crystal; space group; theory; energy above the convex hull [meV/atom]; cohesive energy per atom [eV per atom]; ρ [g/cm³]
C13H22SSi2; P-1, triclinic; r²SCAN+rVV10; 195; 4.37; 1.14